According to GGA-PBEsol, Mn3FeNi2Al6 (space group Cmmm) has a unit cell volume (24 atoms) of 289.9 Å³ and a volume per atom of 12.08 Å³.
At the r²SCAN level, AgSiAs (space group #160) shows a unit cell volume (hexagonal axes, 9 atoms) of 207.1 Å³.
At the MS2 level, SrCaPd2O6 (space group #38) shows a unit cell volume of 235.6 Å³ and a number of formula units Z of 2.
According to DFT-LDA, zirconium diselenide (space group #164) has a unit cell volume (Z = 1) of 71.22 Å³ and a volume per atom of 23.74 Å³.
According to GGA-PBEsol, SnTa4C3Ge2 (space group #156) has a unit cell volume of 168.4 Å³, a number of formula units Z of 1 and a volume per atom of 16.84 Å³.
According to PET-MAD-S 1.6 (machine-learned potential), MgHgZnS3 (space group #156) has a unit cell volume of 136.3 Å³ and a number of formula units Z of 1.
At the GGA-PBE level, CsLi4Cl5 (space group P2/m) shows a unit cell volume (10 atoms) of 217.3 Å³.
According to GGA-PBEsol, Sr2ZrTiO6 (space group #87) has a unit cell volume of 254.4 Å³ and a number of formula units Z of 2.
At the r²SCAN+rVV10 level, Li2SnSe3 (space group #9) shows a unit cell volume (Z = 4) of 607.2 Å³ and a volume per atom of 25.30 Å³.
According to r²SCAN, V3Zn2N (space group #213) has a unit cell volume (24 atoms) of 277.2 Å³.
At the r²SCAN level, SrCuZnAs2 (space group I-4m2) shows a unit cell volume of 205.0 Å³, a number of formula units Z of 2 and a volume per atom of 20.50 Å³.
At the r²SCAN+U+rVV10 level, Cs2CrCl6 (space group #225) shows a unit cell volume (36 atoms) of 1025 Å³.
According to r²SCAN+rVV10, OsOF3 (space group Cmcm) has a unit cell volume (Z = 4) of 231.0 Å³.
According to r²SCAN+rVV10, Cu3InSb (space group #187) has a unit cell volume of 85.62 Å³ and a number of atoms in the cell of 5.
At the GGA-PBEsol level, GePb3C3Sn (space group Amm2) shows a unit cell volume (Z = 2) of 331.7 Å³.
According to GGA-PBE, HZO (space group #115) has a unit cell volume of 68.32 Å³ and a number of atoms in the cell of 6.